Calculated properties

Formula	Symmetry	Functional	Net magnetic moment [μB per formula unit]
Y-Co-Zn compound Y3Co2Zn	P4/mmm, tetragonal	LDA+U	0.18